{"formula": "HfLi₂N₂", "sg": "P3̄m1", "xc": "r2SCAN", "hole large-polaron effective mass [m_e]": 0.791, "dimensionless Fröhlich parameter α (electrons)": 1.76, "large electron polaron binding energy [meV]": 130.0, "Fröhlich coupling constant for holes": 1.43, "large-polaron binding energy Ep (holes) [meV]": 104.9}
{"formula": "LiBiO2", "sg": "P2/c", "xc": "r2SCAN, with polar phonons by Feynman's polaron", "hole large-polaron effective mass [m_e]": 2.239}
{"formula": "MgNaP", "sg": "P4/nmm", "xc": "r2SCAN, with polar phonons by Feynman's polaron", "hole large-polaron effective mass [m_e]": 1.220}